DFT results

Ba2Cl2H5KLi2 (space group I4/mmm) was studied in DFT (r2SCAN), where its cell volume V equals 438.2 Å³ and its number of atoms in the cell equals 24. Co4SnU (space group F-43m) was studied in PET-OMat-S (machine-learned potential), where its volume of the conventional unit cell (24 atoms) equals 337.3 Å³. Within DFT (r2SCAN), Cl5MnSc (space group C2/c) is found to have a unit cell volume (Z = 4) of 780.0 Å³. RuSi2Ti2 (space group P4/mbm) was studied in DFT (r2SCAN), where its unit cell volume (10 atoms) equals 145.2 Å³. GaIn2P3 (space group Imm2) was studied in DFT (r2SCAN), where its cell volume equals 285.6 Å³, its number of atoms in the cell equals 12 and its volume per atom equals 23.80 Å³. Within PBE+D3, neighborite (sodium magnesium trifluoride) is found to have a volume of the conventional unit cell of 236.8 Å³ and a number of atoms in the cell of 20. Heusler HfCo2Sn (space group Fm-3m) was studied in DFT (PBEsol), where its volume of the unit cell equals 234.3 Å³ and its number of atoms in the cell equals 16. Al4Ir2Mn (space group R-3m) was studied in SOGGA, where its cell volume V (hexagonal axes, 21 atoms) equals 306.9 Å³. Within DFT (r2SCAN), B2Nb2Ru (space group P4/mnc) is found to have a cell volume V (Z = 4) of 237.0 Å³. Within HSE12s, NbRu2V (space group P4/mmm) is found to have a volume of the unit cell (Z = 1) of 57.57 Å³. ordered Hf0.5Ti2.5Sn2 (space group P4/m) was studied in DFT (PBEsol), where its unit-cell volume (10 atoms) equals 192.5 Å³. HfNbPdTi (space group P4mm) was studied in DFT (PBEsol), where its volume of the conventional unit cell (Z = 1) equals 68.70 Å³.